First-principles data

Fe2RhNi9 (space group P4/mmm, No. 123) | r2SCAN | density of states within about 0.4 eV of the Fermi level 0.846 states/eV per atom | spin polarisation near the Fermi level -63.58 % | largest spin moment on one atom 3.135 μB
CsAuPo (space group Pmma, No. 51) | HSE06 | calculated band gap 1.60 eV
1T-tantalum disulphide (space group P-3m1, No. 164) | r2SCAN+D3(BJ) | density 7.021 g/cm³ | mean distance to the nearest neighbour 2.465 Å | lattice constant a 3.364 Å | lattice constant c 5.915 Å | mean distance from the Ta site to its 6 nearest neighbours 2.465 Å; vs measured: density = 7.1 g/cm³ (1s, pycnometry), a = 3.365, c = 5.853 Å (1T, subcell, modified by charge density waves)
SrRhPdSn2 (space group I-4m2, No. 119) | r2SCAN | electrons per atom (filled shells, Sn 5p) 2.9 | band centre from the Fermi level (filled shells, Sn 5p) -2.90 eV
spinel tricobalt tetraselenide (space group Fd-3m, No. 227), T = 300 K | r2SCAN | median free path (heat carriers) 99 nm | median speed (heat carriers) 2.6 km/s | median lifetime (heat carriers) 35 ps
ScZrTi2N4 (space group P2/m, No. 10) | r2SCAN | formation energy -1.98 eV/atom
copper chromium diselenide (space group R3m, No. 160) | GW (G0W0@r2SCAN) | quasiparticle weight at valence top 0.72 | quasiparticle weight at conduction bottom 0.68
La5Zn4Al (space group P4/mmm) | r2SCAN | shear modulus 26.4 GPa | Young's modulus 67.1 GPa | Poisson ratio 0.27 | density 6.11 g/cm³ | hydrostatic bulk modulus 48.9 GPa | universal anisotropy index 0.92